Simulation summary

At the r²SCAN level, Ti2FeRu5B2 (P4/mbm) shows a cell volume of 246.4 Å³, a number of atoms in the cell of 20 and a volume per atom of 12.32 Å³.